First-principles data

When La2Ga2Si (C2/m) is calculated with r²SCAN, the nearest neighbours (Ga–Ga) is 2.44 Å, the nearest neighbours (Ga–Si) is 2.45 Å, the nearest neighbours (La–Ga) is 3.16 Å and the nearest neighbours (La–Si) is 3.21 Å. When LaPd4As2 (Cmmm) is calculated with r²SCAN, the nearest neighbours (Pd–As) is 2.45 Å and the nearest neighbours (La–Pd) is 3.22 Å. We ran r²SCAN+rVV10 on PdSn4P2 (P2/m) and found that its nearest neighbours (Sn–P) is 2.57 Å and its nearest neighbours (Pd–Sn) is 2.63 Å. We ran r²SCAN on NbPd12Al3 (P4/mmm) and found that its nearest neighbours (Pd–Al) is 2.67 Å, its nearest neighbours (Pd–Pd) is 2.74 Å and its nearest neighbours (Nb–Pd) is 2.75 Å. When MgMoN2 (P63/mmc) is calculated with r²SCAN, the nearest neighbours (Mo–N) is 2.12 Å and the nearest neighbours (Mg–N) is 2.15 Å. We ran r²SCAN on LaAu2Al3 (P6/mmm) and found that its nearest neighbours (Au–Al) is 2.69 Å and its nearest neighbours (La–Au) is 3.26 Å. When C4H10N8O6 (P-1) is calculated with r²SCAN+rVV10, the nearest neighbours (H–O) is 0.98 Å, the nearest neighbours (H–N) is 1.01 Å, the nearest neighbours (O–N) is 1.24 Å, the nearest neighbours (C–O) is 1.25 Å and the nearest neighbours (C–N) is 1.32 Å. We ran r²SCAN on Fe3CoRh2 (Cmmm) and found that its nearest neighbours (Fe–Co) is 2.48 Å and its nearest neighbours (Fe–Rh) is 2.53 Å. We ran r²SCAN+rVV10 on CrO3 (P21/c) and found that its nearest neighbours (Cr–O) is 1.56 Å. When HfGeS (I4/mmm) is calculated with r²SCAN, the nearest neighbours (Ge–Ge) is 2.56 Å and the nearest neighbours (Hf–S) is 2.70 Å. We ran r²SCAN on ScPtGaGe (Amm2) and found that its nearest neighbours (Ga–Ge) is 2.54 Å, its nearest neighbours (Pt–Ga) is 2.55 Å, its nearest neighbours (Pt–Ge) is 2.57 Å and its nearest neighbours (Sc–Pt) is 2.79 Å. When LaYTeSe (R3m) is calculated with r²SCAN+rVV10, the nearest neighbours (Y–Se) is 2.88 Å, the nearest neighbours (La–Se) is 2.97 Å and the nearest neighbours (Y–Te) is 3.15 Å. We ran r²SCAN on Li3PdF6 (R-3) and found that its nearest neighbours (Li–F) is 1.92 Å and its nearest neighbours (Pd–F) is 1.92 Å. We ran r²SCAN on BaZn2Sn2 (P4/nmm) and found that its nearest neighbours (Zn–Sn) is 2.68 Å and its nearest neighbours (Ba–Sn) is 3.61 Å. When Rb4GeSiS6 (Cm) is calculated with r²SCAN+rVV10, the nearest neighbours (Si–S) is 2.08 Å, the nearest neighbours (Ge–S) is 2.15 Å and the nearest neighbours (Rb–S) is 3.24 Å. We ran r²SCAN on Ni2PtAu (Pmmm) and found that its nearest neighbours (Ni–Ni) is 2.56 Å, its nearest neighbours (Ni–Pt) is 2.60 Å and its nearest neighbours (Ni–Au) is 2.70 Å.